First-principles data

compound; symmetry; case; method; result
RuCuZn6; Cmmm; -; DFT-r2SCAN; "absolute value of eQV_zz/h at the copper nucleus 15.0 MHz; highest-frequency Cu NQR line 7.65 MHz"
LiFeSi2O6; P2_1/c; at 300 K; r²SCAN+U; "median group speed of heat-carrying modes in the direction of poorest heat conduction 2.6 km/s; median relaxation time of heat-carrying phonons along the lowest-κ direction 5.5 ps"